Calculated properties

Crystal & Space group & System & Theory & Remark & Result \\
\hline
Ga1 In2 N3 & Immm & on the lattice of Sc2GaN3 & vdW-DF-cx & doubtful & harmonic average of the effective mass of holes over crystal directions 0.422 mₑ \\
Pd2ZrTl & Fm-3m & - & r2SCAN meta-GGA & - & volume 18.2 A^3/atom \\